{"compound": "Ru3PtNi3Ge4", "space_group": "P3m1, no. 156", "system": "neutral Ru-on-Ge antisite defect (8-fold site), 33-atom supercell, elemental reference states", "method": "r2SCAN", "energy of formation [eV]": 1.79}
{"compound": "MgZr2In", "space_group": "I4/mmm, no. 139", "system": "neutral H in an interstitial position, 32-atom supercell, elemental reference states", "method": "PET-OMAD-S (machine-learned potential)", "energy of formation [eV]": -0.78}
{"compound": "RbKPdBr4", "space_group": "Pmmm, no. 47", "system": "neutral K-on-Rb antisite defect, 28-atom supercell, elemental reference states", "method": "MACE-MPA-0 (machine-learned potential)", "energy of formation [eV]": 0.06}
{"compound": "SiGe3N4O2", "space_group": "P1", "system": "neutral N vacancy (site 4 of 4), 30-atom cell, from the pure elements", "method": "PBEsol", "remark": "doubtful: the cell isn't fully relaxed", "energy of formation [eV]": 3.57}
{"compound": "Ba2Pt3PdZn4", "space_group": "P-4m2, no. 115", "system": "neutral Zn vacancy (site 1 of 3), 30-atom supercell, elemental reference states", "method": "r2SCAN+SOC", "remark": "doubtful: it includes the strain energy of another functional's geometry", "energy of formation [eV]": 1.37}
{"compound": "SnZrO3", "space_group": "R-3, no. 148", "system": "neutral O vacancy, 40-atom supercell, elemental reference states", "method": "optB88-vdW", "remark": "doubtful: it includes the strain energy of another functional's geometry", "energy of formation [eV]": 5.68}